Simulation summary

r2SCAN run on C4 Nb3 Ti3 (P3m1, #156) finished: cell volume V = 128.2 Å³, number of atoms in the cell = 10, volume per atom = 12.82 Å³